First-principles data

We ran r2SCAN+U on monoclinic Ti3O(PO4)3 (No. 11) and found that its magnetization M is 0.00 μB per atom.